Calculated properties

EAM (force field) run on Pt2Al3 (space group P-3m1) finished: cell volume (Z = 1) = 82.02 Å³
r²SCAN+rVV10 run on MgGeTeO6 (space group P-31c, #163) finished: cell volume = 192.4 Å³, number of formula units Z = 2
MACE-MPA-0 (machine-learned potential) run on Ga3Al2Sb3As2 (space group R3m) finished: cell volume (hexagonal axes, 30 atoms) = 817.1 Å³, volume per atom = 27.24 Å³
SevenNet-0+D3(BJ) (machine-learned potential) run on AlB5N5As (space group P1, #1) finished: cell volume (Z = 1) = 144.4 Å³
DFT-PBEsol run on cubic SrTiO3 (space group Pm-3m) finished: cell volume (5 atoms) = 58.92 Å³
PBE+D3(BJ) run on W2MoReS8 (space group P-6m2, #187) finished: cell volume (12 atoms) = 207.0 Å³
DFT-r2SCAN run on cation-ordered wurtzite Zn3WN4 finished: cell volume = 194.9 Å³, number of formula units Z = 2
DFT-r2SCAN run on Mg2Ir2AgZn5 (space group P4/mbm, #127) finished: cell volume = 321.6 Å³, number of atoms in the cell = 20
DFT-r2SCAN run on TiMn (space group Pm-3m, #221) finished: cell volume = 27.78 Å³, number of formula units Z = 1, volume per atom = 13.89 Å³
DFT-PBEsol run on PbTe2 (space group I4/mcm, #140) finished: cell volume = 384.5 Å³, number of formula units Z = 4
DFT-r2SCAN run on Cu2Zn2O3 (space group P2, #3) finished: cell volume = 942.5 Å³, number of atoms in the cell = 77
DFT-r2SCAN run on SmGaTe2 (space group P21/m, #11) finished: cell volume (Z = 2) = 224.1 Å³
r²SCAN+rVV10 run on Li2MgBr4 (space group Fmmm, #69) finished: cell volume = 2563 Å³, number of formula units Z = 16
DFT-PBEsol run on CoRuAu2 (space group I-4m2, #119) finished: cell volume (Z = 2) = 117.1 Å³
DFT-r2SCAN run on C11b NbSi2 (space group I4/mmm) finished: cell volume = 87.90 Å³, number of atoms in the cell = 6
DFT-r2SCAN run on Sc3O (space group R-3c, #167) finished: cell volume (hexagonal axes) = 426.5 Å³, number of atoms in the cell = 24